First-principles data

crystal	symmetry	system	method	remark	result	measured
TaIr–β-Ga<sub>2</sub>O<sub>3</sub>(100) interface	-	-	r²SCAN with HSE06 band edges	this method failed its lab check	Schottky barrier to the conduction band 0.09 eV; Schottky barrier to the valence band 4.09 eV	-
Eu–InAlAs<sub>2</sub>(110) interface	-	-	r²SCAN with HSE06 band edges	this method failed a lab check: a barrier's change between two contacts on one III–V crystal; this method failed a lab check: a barrier's change between two nitrides or other such compounds on Si or Ge	Schottky barrier to the conduction band 0.52 eV; Schottky barrier to the valence band 0.84 eV	-
orthorhombic Sr<sub>2</sub>SiSe<sub>4</sub>	#40	-	r²SCAN+rVV10 and r²SCAN	-	most intense Raman peak 218 cm^-1; strongest Raman peak area as % of total spectral area 45; Raman efficiency dS/dΩ of the most intense line 850 ×10⁻⁹ per cm per sr; total Raman scattering efficiency 1900 ×10⁻⁹ per cm per sr; isotropic average of the electronic dielectric tensor 5.09	-
orthorhombic SrIr<sub>2</sub>Zn<sub>5</sub>	#71	-	r2SCAN meta-GGA	-	hyperbolic window width 0.00 eV; mean imaginary part of the interband dielectric function from 800 to 2500 nm 25	-
hexagonal HfZrN<sub>2</sub>	#187	-	r²SCAN+SOC	-	density of states N(E) averaged over approximately E<sub>F</sub> ± 0.4 eV 0.244 states/eV per atom	-
monoclinic Ca<sub>3</sub>Ni<sub>2</sub>As<sub>4</sub>	#12	-	r2SCAN meta-GGA	-	ε<sub>2</sub> at 0.5 eV excluding the intraband (Drude) term 11; ε<sub>2</sub> at 0.75 eV excluding the intraband (Drude) term 9.3; ε<sub>2</sub> at 1 eV excluding the intraband (Drude) term 8.6; ε<sub>2</sub> at 1.25 eV excluding the intraband (Drude) term 11; ε<sub>2</sub> at 1.5 eV excluding the intraband (Drude) term 16; ε<sub>2</sub> at 2 eV excluding the intraband (Drude) term 19	-
orthorhombic V<sub>3</sub>AlC	#63	-	r2SCAN meta-GGA	-	pressure coefficient of the highest-frequency mode 2.8 cm-1/GPa; Grüneisen parameter of the highest-frequency mode 0.68; K 172 GPa	-
monoclinic Be<sub>2</sub>Sn<sub>2</sub>AsP<sub>3</sub>	#5	at 300 kelvin	r2SCAN meta-GGA	-	lattice thermal conductivity 28 W/m-K; κ<sub>L</sub> (isotopically pure) 31 W/m-K; phonon thermal conductivity κ<sub>ph</sub> in grains of size 100 nm 7.7 W/m-K; lattice thermal diffusivity 16 mm²/s; C<sub>V</sub>/V 1.69 MJ/(m³ K); heat-capacity-weighted anharmonic phonon linewidth as a percentage of frequency 0.35	-
Mn3Co4Ge	I4/mmm	+1.6% biaxial strain in the (100) plane	HSE06 hybrid DFT	doubtful	cell volume per atom 13.4 A^3/atom	-
MgRuGa	Pmmm	-	WC	-	theoretical band-gap energy 0.00 eV	-
AlOF	Pmn21	-	DD-r²SCANH	-	theoretical band-gap energy 9.20 eV	-
Hg2As3Br	C2/c	-	r²SCAN and r²SCAN+rVV10	-	highest polar LO phonon frequency 255 cm^-1	-
hexagonal CaYGa	#194	-	r2SCAN meta-GGA	-	quasi-static Q<sub>LSPR</sub> (−ε<sub>1</sub>/ε<sub>2</sub>) at 633 nm 0.07; total solar absorptance of an opaque surface 46 %; visible light transmittance of a 10 nm film 30 %; hyperbolic window width 0.00 eV; mean imaginary part of the interband dielectric function from 800 to 2500 nm 27	-
tetragonal CaRu<sub>2</sub>Ge<sub>2</sub>	#139	-	r2SCAN meta-GGA	-	ρ × λ (worst axis) 42.1 ×10⁻¹⁶ Ω m²	-
W2RuAg	P4/mmm	-	r2SCAN meta-GGA	-	elastic tensor component C<sub>13</sub> 198.2 GPa; elastic tensor component C<sub>33</sub> 408.9 GPa; elastic tensor component C<sub>44</sub> 155.7 GPa; Voigt-Reuss-Hill Poisson ratio ν<sub>VRH</sub> 0.309	-
Sr<sub>3</sub>Sn<sub>2</sub>O<sub>7</sub>(100) (Cmcm) covered by Ca(100) (Fm-3m)	-	-	r²SCAN+rVV10	-	smallest cross-interface atomic separation 2.21 Å; interface dipole potential step ΔV 1.86 eV	-
cubic Sr<sub>2</sub>Ca<sub>6</sub>Pt	#225	-	r2SCAN meta-GGA	-	volume scaling exponent of the magnetic moment 2.21; K 17.6 GPa	-
trigonal AsSCl	#156	-	rev-vdW-DF2	-	CBM effective mass 0.47 mₑ	-
rhombohedral Rb<sub>3</sub>Ag<sub>3</sub>P<sub>2</sub>	#166	at 300 kelvin	r²SCAN+rVV10	-	3rd-order/2nd-order force ratio in percent for thermal displacements with classical statistics 25; four-phonon share of heat-carrying phonon scattering in per cent 20; percentage contribution of tunneling to thermal conductivity 11	-
monoclinic Cs<sub>3</sub>AlP<sub>2</sub>	#14	-	r²SCAN+rVV10	-	n(Cs 5p) per atom summed over filled states 5.9; barycentre of the filled part of the Cs 5p band referenced to the valence band edge E<sub>v</sub> -9.46 eV; n(Al 3p) per atom summed over filled states 1.9; n(P 3p) per atom summed over filled states 4.4; barycentre of the filled part of the P 3p band referenced to the valence band edge E<sub>v</sub> -1.27 eV	-
trigonal HgSe	#154	+0.8% [1-100] uniaxial strain	HSE06 hybrid DFT	-	theoretical smallest direct gap 2.090 eV	unstrained HgSe (F-43m): band gap 0.0 eV (zero-gap material)
Zr2Mn2In	Cmmm	-	r2SCAN meta-GGA	-	unscreened Drude plasma frequency ħω_p 3.65 eV; minimum unscreened plasma energy over polarizations 2.43 eV; lowest plasmon energy 14.23 eV; quasi-static Q<sub>LSPR</sub> (−ε<sub>1</sub>/ε<sub>2</sub>) at 633 nm 0.03; total solar absorptance of an opaque surface 43 %; visible light transmittance of a 10 nm film 22 %	-
BaO(100) (Fm-3m) covered by SnO(001) (P4/nmm), coincidence cell 2	-	-	r²SCAN+rVV10	-	work of separation (WoS) 0.271 J/m2; smallest cross-interface atomic separation 3.72 Å; interface dipole potential step ΔV 0.503 eV	-
NaIn4I5	R-3m	-	r2SCAN meta-GGA	-	CBM effective mass 0.42 mₑ	-
Cs2SnTe4	Pnma	-	r²SCAN+rVV10	-	m*<sub>DOS</sub> (electrons) 0.98 mₑ; effective density of states in the conduction band at 300 K 2.4e+19 cm⁻³; energy separation to the next conduction band 0.27 eV; hole effective mass m<sub>h</sub>* 1.3 mₑ; effective hole mass for density of states calculations 2.4 mₑ; N<sub>V</sub> (300 K) 9.1e+19 cm⁻³	-
tetragonal Mg<sub>2</sub>Ta<sub>2</sub>FeCoIr<sub>2</sub>	#115	-	r2SCAN meta-GGA	-	magnetic moment at the Ta site 0.11 Bohr magnetons; magnetic moment at the Fe site -1.80 Bohr magnetons; magnetic moment at the Co site 1.47 Bohr magnetons	-
monolayer MoSi2N4 on Zn(0001)	-	-	r²SCAN+rVV10	-	work per unit area to rigidly separate the interface 0.362 J/m2; interlayer spacing at the contact 3.41 Å; contact work function 4.19 eV; vacuum level change (sheet-covered minus bare surface) -0.353 eV	-
M-DyNbO<sub>4</sub>	-	-	r2SCAN meta-GGA	4f levels left out	energy above the ground-state hull 0.0 meV per atom; mass density 7.21 g/cc	-
BiSrNa2H	P4/mmm	-	r²SCAN+rVV10 shifted to the HSE06 gap	-	theoretical onset energy in excess of the band gap E<sub>g</sub> 1.06 eV; direct absorption edge (α = 10 μm⁻¹) 2.11 eV; α<sub>dir</sub>(589 nm) 10 per μm; maximum theoretical PV efficiency for a 0.5-micrometer-thick absorber (direct absorption only) 7.5 %	-
hexagonal Sr<sub>6</sub>IrSb<sub>2</sub>	#189	-	r²SCAN+rVV10	-	theoretical band-gap energy 0.00 eV	-
orthorhombic Sc<sub>2</sub>Zr<sub>5</sub>Al	#38	-	r2SCAN meta-GGA	-	Sc 3d PDOS at E<sub>F</sub> (states/eV/Sc atom) 0.79; Zr 4d PDOS at E<sub>F</sub> (states/eV/Zr atom) 1.00; Al 3p PDOS at E<sub>F</sub> (states/eV/Al atom) 0.35	-
CrB-type YGe	-	-	r2SCAN meta-GGA	-	resistivity ρ at 300 K 28.8 μΩ-cm	resistivity 79 μΩ cm (298 K)